First-principles data

- BaCaZnTe3 in Cmcm: r2SCAN direction-averaged optical dielectric constant 6.392, directionally averaged long-wavelength refractive index 2.528
- ZnCd3TeS3 in Pmm2: PBEsol (remark: doubtful) direction-averaged optical dielectric constant 7.205, directionally averaged long-wavelength refractive index 2.684